When ordered Ga0.25Al0.75P0.5As0.5 [Amm2, No. 38] is calculated with GFN1-xTB (tight binding), the Debye temperature ΘD from the average sound velocity is 370.0 K.
We ran DFT-PBEsol on Ba2ZnO2I2 [C2/m, No. 12] and found that its Debye temperature ΘD from the average sound velocity is 192.9 K.
When MgCu2SiTe4 [I-42m, No. 121] is calculated with DFT-PBEsol, the Debye temperature ΘD from the average sound velocity is 221.4 K.
We ran DFT-PBEsol on ScHfTi2N4 [P2/m, No. 10] and found that its Debye temperature ΘD from the average sound velocity is 748.4 K.
When K3AlGa2O6 [C2/m] is calculated with DFT-PBEsol, the Debye temperature ΘD from the average sound velocity is 567.9 K.
We ran rVV10 on TlSnF3 [R-3, No. 148] and found that its Debye temperature ΘD from the average sound velocity is 97.74 K.
When WC-type ZrSe is calculated with GFN1-xTB (tight binding), the Debye temperature ΘD from the average sound velocity is 245.3 K.
When Ta3Ni [P4/mmm, No. 123] is calculated with DFT-HSE06, the Debye temperature ΘD from the average sound velocity is 250.7 K.
We ran DFT-HSE06 on HfTi2N2 [Immm, No. 71] and found that its Debye temperature ΘD from the average sound velocity is 614.2 K.
When MoTa2NbC4 [Pmmm, No. 47] is calculated with DFT-PBEsol, the Debye temperature ΘD from the average sound velocity is 656.2 K.
When La3Cd2Sn4 [C2/m, No. 12] is calculated with DFT-PBEsol, the Debye temperature ΘD from the average sound velocity is 209.1 K.